Simulation summary

Crystal  Space group  System  Method  Remark  Result  measured
Cs3TlBr6  P21/c  -  r²SCAN+rVV10  -  electric field gradient Vzz at Tl 4.16 ×10²¹ V/m²; EFG asymmetry parameter η at the Tl site 0.32  -
orthorhombic Pa2CuAu3  Fmmm  -  DFT-r2SCAN  -  G 61 GPa; Young's modulus 158 GPa  -
Ba3Ga2Ge4O14  P321  electrons  r²SCAN+SOC  -  Seebeck coefficient α for a doping density of 1e+18/cm³ at 900 K -512 uV/K; Seebeck coefficient α for a doping density of 1e+19/cm³ at 900 K -317 uV/K; Seebeck coefficient α for a doping density of 1e+20/cm³ at 900 K -140 uV/K  -
Ga4BAs5  R3m  +1% uniaxial strain along [11-20]  MACE-MPA-0 (machine-learned potential)  without LO-TO splitting  highest optical phonon frequency at Γ 428 cm⁻¹  -
orthorhombic Tl2Cu2SnS4  Ibam  -  DFT-r2SCAN  -  G 12.6 GPa; Young's modulus 34.0 GPa; Poisson's ratio ν 0.35; mass per unit volume 6.28 g/cc; bulk modulus 37.7 GPa; Ranganathan–Ostoja-Starzewski anisotropy index 2.1  -
rhombohedral BaSnO3  R-3m  -  r²SCAN shifted to the HSE06 gap  -  RI (long-wavelength limit) 1.91; ion-clamped dielectric constant 3.66; refractive index at 589 nm 1.95; Δn(λ → ∞) 0.024; birefringence at 589 nm 0.025; νd 38  BaSnO3 (Pm-3m): electronic permittivity = 3.3 (single crystal, 298 K, flux-grown); BaSnO3 (cubic perovskite, Pm-3m): refractive index = 2.09 (single crystal, at 600 nm)
Na2CeNpCl8  P-1  -  r²SCAN+U  -  Ce-site μ_spin magnitude (incl. SOC) 0.98 μB; Np-site μ_spin magnitude (incl. SOC) 3.55 μB; net spin magnetic moment including spin–orbit interaction 4.87 μB per formula unit  -
BaGa2SiSe6  P1  at 600 K  r²SCAN+rVV10  -  frequency ω at which the normalized cumulative κL of 100 nm grains reaches 50% 31 cm⁻¹; frequency ω at which the normalized cumulative κL of 100 nm grains reaches 90% 113 cm⁻¹  -
tetragonal Sr2Pt4Al3Si  P-4m2  -  DFT-r2SCAN  -  intensity reflection coefficient at 450 nm 55 %; intensity reflection coefficient at 550 nm 60 %; intensity reflection coefficient at 633 nm 62 %; intensity reflection coefficient at 650 nm 63 %  -
tetragonal MgNiO2  I41/amd  -  r²SCAN+U  -  G 122 GPa; Young's modulus 302 GPa; Poisson's ratio ν 0.23; mass per unit volume 5.19 g/cc; bulk modulus 189 GPa; Ranganathan–Ostoja-Starzewski anisotropy index 0.00  -
ternary skutterudite Rh2Ge3S3  -  temperature: 300, mass of: Rh, mass: 300.0  Boltzmann equation in r²SCAN, with Rh's mass set to 300  -  wave-like tunneling fraction of the lattice thermal conductivity at 300 K from the Boltzmann transport equation in r2SCAN with the mass of one element altered 1.00 %; r2SCAN BTE 4ph share of heat-carrying phonon scattering at T = 300 K with mass substitution on one element 2.0 %; Λ50 at 300 K (phonon BTE, r2SCAN, mass of one element changed) 241.1 nm; κL along a at 300 K (BTE, r2SCAN, one element's mass modified) 13.09 W m⁻¹ K⁻¹; κl,b (300 K, BTE, r2SCAN, mass substitution on one element) 13.09 W m⁻¹ K⁻¹; lattice thermal conductivity along the c axis at 300 K (BTE, r2SCAN, one element's mass modified) 13.63 W m⁻¹ K⁻¹  -
orthorhombic Si4C3Ge  Pmm2  biaxial ε∥ = -1%, (001) plane  PET-MAD-S 1.6 (machine-learned potential)  without LO-TO splitting  highest optical phonon frequency at Γ 796 cm⁻¹  -
Ga0.375Al0.625N/gallium nitride heterojunction (substrate: AlN(0001))  -  -  HSE06+SOC  this method failed a lab check: barrier for holes  barrier height for holes going from Ga0.375Al0.625N to GaN -0.599 eV  -
VAs  P63/mmc  -  r²SCAN+rVV10  -  volume 16.1 Å³ per atom  -
UOTe  P4/nmm  -  DFT-r2SCAN  -  electron occupation of the 6d subshell per uranium atom 1.9; occupied U 6d band center relative to the Fermi level -4.47 eV; electron occupation of the 5f subshell per uranium atom 2.9; occupied U 5f band center relative to the Fermi level -0.86 eV; electron occupation of the 2p subshell per oxygen atom 4.6; occupied O 2p band center relative to the Fermi level -5.38 eV  -
SbSe2  C2/m  -  r²SCAN+rVV10  -  averaged Sb self-IFC 99 N/m; averaged Se self-IFC 99 N/m  -
tetragonal Pb4Lu2O7  P-42m  -  DFT-r2SCAN  -  mass per unit volume 8.80 g/cc; ΔE vs. competing phases 118 meV per atom; cohesive energy per atom 5.20 eV/atom  -
triclinic V2O3F3  P1  -  r²SCAN+U  -  Js 0.12 T  -
rhenium(0001)/baddeleyite-type hafnium oxide (−111)  -  -  r²SCAN+rVV10  -  interlayer distance at the interface 1.43 angstrom  -
PtS2  Pnma  -  DFT-r2SCAN  -  computed band gap 0.57 eV  PtS2 (P-3m1): band gap = 0.95 eV
tetragonal Ca2Ni3GaGe4  P-4m2  -  DFT-r2SCAN  -  electron occupation of the 3d subshell per nickel atom 8.9; occupied Ni 3d band center relative to the Fermi level -1.99 eV; electron occupation of the 4s subshell per gallium atom 1.1; occupied Ga 4s band center relative to the Fermi level -7.56 eV; electron occupation of the 4p subshell per gallium atom 2.4; occupied Ga 4p band center relative to the Fermi level -4.49 eV  -
La2Zn2O2Te2Se  I-4m2  -  DFT-r2SCAN  -  G 34 GPa; Young's modulus 88 GPa  -
hexagonal Sc4SnC2Sb  P-6m2  -  DFT-r2SCAN  metallic, and in good metals electrons carry most of the heat  electronic thermal conductivity at 300 K from the Wiedemann–Franz law (PBEsol) 25 W m⁻¹ K⁻¹; K/μ 1.58; speed of longitudinal sound waves 6.11 km/s; transverse sound velocity 3.58 km/s; mean sound velocity vm 3.97 km/s; θD 450 K; minimum lattice thermal conductivity 1.1 W m⁻¹ K⁻¹  -
trigonal VMo2S4Te2  P3m1  in the unit cell of WMo2S4Te2  r²SCAN+D3(BJ)  -  average nearest-neighbor distance 2.501 angstrom; mean distance between the vanadium site and the 6 closest atoms 2.385 angstrom  -